First-principles data

ThGe2O6 (C2/m) by r2SCAN+rVV10 → unit cell volume 220.9 Å³, number of atoms in the cell 18
BAsO3 (Fdd2) by r²SCAN → unit cell volume 1058 Å³, number of formula units Z 16
ZrAl2Ge (I4/mmm) by PET-OMAD-S (machine-learned potential) → unit-cell volume (Z = 2) 136.5 Å³, volume per atom 17.06 Å³
PaLuRa2O6 (Fm-3m) by PBE0 → unit cell volume 677.2 Å³, number of atoms in the cell 40